Y2CoSe2F4 [R3m] by r²SCAN+rVV10 -> magnetic moment 0.00 μB per formula unit
RuPt6Ni [P4/mmm] by HISS (remark: another spin order may be lower) -> magnetic moment 6.64 μB per formula unit